formula & symmetry & system & functional & remark & result \\
\hline
CuGeIrS$_4$ & Imma, #74 & - & r²SCAN & - & band gap pressure coefficient 9.2 meV/GPa; calculated V(dE_g/dV) -0.99 eV; calculated logarithmic volume derivative of the minimum direct bandgap -1.58 eV; bulk modulus 108 GPa \\
TiHfF$_6$(01$\bar{1}$2) slab & R$\bar{3}$m, #166 & terminated by F over HfTiF$_4$ & r2SCAN+U & - & surface energy γ 0.4 J m⁻² \\
AlAg$_5$ & - & (11$\bar{2}$0) slab, thickness ≈ 9 Å, indexed as {110} in the underlying cubic cell & HISS & - & DOS near E$_F$ (about ±0.2 eV) 0.320 states/eV per atom \\
MoW$_3$Se$_4$S$_4$ & P$\bar{6}$m2, #187 & - & r2SCAN + spin-orbit coupling & The undoped crystal's own electrons and holes change the coefficient by 10 μV/K or more up to 10¹⁹ per cm³ at 900 K, and the second set's often at heavier doping and lower temperature too. Those values hang on the gap, and on giving electrons and holes the same relaxation time. r2SCAN usually makes a gap too narrow. HSE06 gives these bands a gap of 0.95 eV & ratio of a-axis electrical conductivity to relaxation time at 600 K without doping 0.0079 ×10¹⁸ per Ω m s; ratio of a-axis electrical conductivity to relaxation time at 900 K without doping 0.14 ×10¹⁸ per Ω m s \\
C$_6$H$_9$N$_3$O$_5$S & Cc, #9 & - & r2SCAN+rVV10 & - & EFG tensor eigenvalue V$_{zz}$ for S 2.27 ×10²¹ V/m²; S quadrupolar asymmetry parameter η$_Q$ 0.54; abs(C$_Q$) for S 3.81 MHz; max. NQR freq. (S) 2.00 MHz \\
AgIn5Se8 & P-42m & - & r2SCAN+rVV10 & - & compression modulus 34 GPa \\
S$_2$I$_2$O$_{11}$ (iodyl disulfate) & Pna2$_1$, #33 & - & r2SCAN+rVV10 & - & enthalpy of formation -0.8 eV per atom \\
SnHgCu$_2$Te$_2$Se$_2$ & C2, #5 & conduction electrons & HSE06 + spin-orbit coupling & - & thermopower at 600 K for a doping level of 1e+18 cm⁻³ -240 uV/K; thermopower at 600 K for a doping level of 1e+19 cm⁻³ -160 uV/K; thermopower at 600 K for a doping level of 1e+20 cm⁻³ -90 uV/K \\